Computed values

| Compound | Method | Remark | Electron barrier [eV] |
|---|---|---|---|
| a-La0.9B0.1O1.5/GaN | r²SCAN with hybrid band edges | a learned potential made the glass; this method failed a lab check: barrier for electrons | 1.573 |